With DFT (PBEsol), we obtain for NaCl-type calcium monosulfide a Voigt–Reuss–Hill shear modulus of 42.13 GPa, a Hill-averaged Young's modulus of 103.0 GPa, a single-crystal elastic constant C11 of 139.1 GPa, a single-crystal elastic constant C12 of 23.12 GPa and a single-crystal elastic constant C44 of 33.94 GPa.

Calculations on TaNb$_2$C$_3$ in P-3m1, no. 164 with PET-MAD-S 1.6 (machine-learned potential) yield a Voigt–Reuss–Hill shear modulus of 129.9 GPa, a Hill-averaged Young's modulus of 329.8 GPa, a single-crystal elastic constant C11 of 403.4 GPa, a single-crystal elastic constant C12 of 129.2 GPa, a single-crystal elastic constant C13 of 180.5 GPa and a single-crystal elastic constant C33 of 352.8 GPa.

Calculations on HfZr$_3$N$_4$ in I4/mmm, no. 139 with MACE-MPA-0 (machine-learned potential) yield a Voigt–Reuss–Hill shear modulus of 126.4 GPa, a Hill-averaged Young's modulus of 326.0 GPa, a single-crystal elastic constant C11 of 493.4 GPa, a single-crystal elastic constant C12 of 139.5 GPa, a single-crystal elastic constant C13 of 139.5 GPa and a single-crystal elastic constant C33 of 496.7 GPa.

With DFT (PBEsol), we obtain for Ga$_2$PAs in P3m1, no. 156 a Voigt–Reuss–Hill shear modulus of 47.16 GPa, a Hill-averaged Young's modulus of 117.4 GPa, a single-crystal elastic constant C11 of 145.8 GPa, a single-crystal elastic constant C12 of 48.85 GPa and a single-crystal elastic constant C13 of 32.17 GPa.